Calculated properties

Formula & Space group & Functional & Remark & Result \\
\hline
Br$_{9}$Cs$_{3}$Sb$_{2}$ & P$\bar{3}$m1 & r²SCAN+rVV10 & - & unit cell volume (Z = 1) 513.2 Å³ \\
Br$_{3}$ClFr$_{3}$K & Amm2 & PET-MAD-S 1.6+D3(BJ) (machine-learned potential) & doubtful: it relaxed to a cell whose proportions differ from the given one's by over 8% & unit cell volume (16 atoms) 721.2 Å³ \\
BiNdTe & P4/nmm & DFT (r2SCAN) & - & unit cell volume (Z = 2) 190.7 Å³ \\
LaYSn2 & P4/mmm & WC & - & unit cell volume 111.6 Å³; number of atoms in the cell 4 \\
Li$_{3}$PaSn$_{2}$Te$_{6}$ & C2/m & r²SCAN+rVV10 & - & unit cell volume (Z = 2) 697.7 Å³; volume per atom 29.07 Å³ \\
In$_{3}$AlO$_{4}$Cl$_{4}$ & #42 & HSE06+D3(BJ) & - & unit cell volume 859.0 Å³; number of formula units Z 4; volume per atom 17.90 Å³ \\
S$_{4}$SnTi & Cmmm & PET-OMat-S (machine-learned potential) & - & unit cell volume (12 atoms) 262.5 Å³ \\
perovskite LaO$_{3}$Rh & - & DFT (PBE) & - & unit cell volume (20 atoms) 255.6 Å³ \\
AsClSe & P2$_{1}$/m & rev-vdW-DF2 & - & unit cell volume 147.0 Å³; number of formula units Z 2 \\
beta-N$_{4}$Sn$_{3}$ & - & DFT (r2SCAN) & - & unit cell volume (Z = 2) 233.6 Å³ \\
MgO$_{2}$Zn & Cm & PET-MAD-S 1.6 (machine-learned potential) & - & unit cell volume 377.7 Å³; number of formula units Z 8 \\
Ba3Bi2 & R-3c & DFT (r2SCAN) & - & unit cell volume (hexagonal axes) 1625 Å³; number of formula units Z 6; volume per atom 54.18 Å³ \\
HfSiZr & Ima2 & DFT (r2SCAN) & - & unit cell volume 227.6 Å³; number of atoms in the cell 12; volume per atom 18.97 Å³ \\
Br$_{6}$Rb$_{3}$Y & R3 & r²SCAN0 & - & unit cell volume (hexagonal axes) 1241 Å³; number of atoms in the cell 30 \\
Cu$_{2}$S$_{2}$SeSi & Imm2 & r²SCAN+rVV10 & - & unit cell volume 219.7 Å³; number of formula units Z 2 \\
O$_{7}$Ti$_{2}$V$_{2}$ & C2/m & r²SCAN+U & - & unit cell volume (22 atoms) 266.6 Å³ \\